DFT-HSE06 run on K2PtCl6-type Cs₂RhCl₆ finished: max. abs. magnetic moment per Rh atom (within atomic spheres) = 0.69 Bohr magnetons
DFT-HSE06 run on C₆ON₂S₄F [Cmc2₁] finished: max. abs. magnetic moment per N atom (within atomic spheres) = 0.10 Bohr magnetons
DFT-HSE06 run on LaFe₂PaO₈ [I-4m2] finished: max. abs. magnetic moment per Fe atom (within atomic spheres) = 3.82 Bohr magnetons, max. abs. magnetic moment per O atom (within atomic spheres) = 0.14 Bohr magnetons
DFT-HSE06 run on NaCo(SO₄)F·2H₂O [P2₁/m] finished: max. abs. magnetic moment per Co atom (within atomic spheres) = 2.63 Bohr magnetons
DFT-HSE06 run on Rb2NaPdF6 [I4/mmm] finished: max. abs. magnetic moment per Pd atom (within atomic spheres) = 0.62 Bohr magnetons, max. abs. magnetic moment per F atom (within atomic spheres) = 0.12 Bohr magnetons
DFT-HSE06 run on Mg₄Mn₉O₁₃ [R3m] finished: max. abs. magnetic moment per Mn atom (within atomic spheres) = 4.27 Bohr magnetons
DFT-HSE06 run on Sr4YTi5O15 [C2/m] finished: max. abs. magnetic moment per Ti atom (within atomic spheres) = 0.13 Bohr magnetons
DFT-HSE06 run on ordered Na₀.₅Li₀.₅MnBr₃ [R3] finished: max. abs. magnetic moment per Mn atom (within atomic spheres) = 4.55 Bohr magnetons
DFT-HSE06 run on Sr₂Ag(BO₃)₂ [C2/m] finished: max. abs. magnetic moment per Ag atom (within atomic spheres) = 0.45 Bohr magnetons
DFT-HSE06 run on SrNiF₄ [Cmc2₁] finished: max. abs. magnetic moment per Ni atom (within atomic spheres) = 1.74 Bohr magnetons
DFT-HSE06 run on CuTa₂S₆ [C2/m] finished: max. abs. magnetic moment per Cu atom (within atomic spheres) = 0.35 Bohr magnetons
DFT-HSE06 run on Li₃Nb₆O₁₁ [P-3m1] finished: max. abs. magnetic moment per Nb atom (within atomic spheres) = 0.17 Bohr magnetons, max. abs. magnetic moment per O atom (within atomic spheres) = 0.10 Bohr magnetons